Q: What does r²SCAN+rVV10 give for tetragonal titanium trialuminide (001) with a face-centered cubic rhodium(100) overlayer?
A: The interface separation energy is 6.48 J/m^2, the shortest interatomic distance across the interface is 2.45 Å and the V_CPD is 0.94 eV.

Task: estimate the r²SCAN+rVV10 result for iridium(001) bonded to Al-terminated aluminum diboride (0001) (remark: this method failed its lab check).
Answer: work of interfacial separation per unit area 6.19 J/m^2, metal–substrate work of adhesion Wa (not exceeding 2σ_metal) 6.19 J/m^2 and contact angle 42 °